DFT (r2SCAN) run on MnFe3Pd3Ni [Pmm2], +2.4% biaxial strain in the (001) plane finished: longest distance from Ni to its first shell of neighbours = 2.789 Å, strain normal to the (001) plane = -1.621 %